aluminum cobalt silicide Al3Co4Si4 (space group I-43m) by MACE-MPA-0 (machine-learned potential) (remark: doubtful: the cell is unstable against strain in DFT) => elastic constant C11 -99.04 GPa, elastic constant C12 259.3 GPa, elastic constant C44 3.46 GPa
Zn3Hg2STe4 (space group R3m), on the lattice of Cd3Hg2STe4 by DFT (PBEsol) => elastic constant C11 -43.91 GPa, elastic constant C12 106.7 GPa, elastic constant C13 11.93 GPa, elastic constant C33 61.54 GPa, elastic constant C44 6.68 GPa